Calculated properties

Formula, Symmetry, Theory, Cell volume [Å³], Number of formula units Z
HgS4Zn3, "P-43m, #215", LDA, 160.6, 1